Calculated properties

r2SCAN+rVV10 run on C24H36CoN2O8 (space group P1) finished: depth of the opposite-spin VBM below the overall VBM = 0.08 eV, conduction band edge splitting ΔEc between spin channels = 1.38 eV